First-principles data

| Formula | Space group | Theory | Result |
|---|---|---|---|
| HfAlB₄ | P6/mmm | r²SCAN | flat-surface absorptance averaged over the solar spectrum 48 %; negative of the ratio of the real to the imaginary part of the permittivity at 633 nm 0.00; R(633 nm) 46 %; polarization contrast in reflectance at 633 nm 12 points; ωp,mid/ωp,max (principal values) 0.97 |
| LiPtCd₂ | Fm3̄m | r²SCAN | flat-surface absorptance averaged over the solar spectrum 22 %; negative of the ratio of the real to the imaginary part of the permittivity at 633 nm 2.57; R(633 nm) 84 %; visible light transmittance of a film 10 nm thick 50 %; polarization contrast in reflectance at 633 nm 0 points; ωp,mid/ωp,max (principal values) 1 |
| Mg₄Al₃Ge₄ | C2/m | r²SCAN | flat-surface absorptance averaged over the solar spectrum 36 %; negative of the ratio of the real to the imaginary part of the permittivity at 300 nm 1.12; R(300 nm) 72 %; visible light transmittance of a film 10 nm thick 13 %; polarization contrast in reflectance at 300 nm 7 points |
| TlPbTe₂F₂ | P4mm | r2SCAN+rVV10 | flat-surface absorptance averaged over the solar spectrum 39 %; negative of the ratio of the real to the imaginary part of the permittivity at 1550 nm 4.68; R(1550 nm) 70 %; polarization contrast in reflectance at 1550 nm 77 points |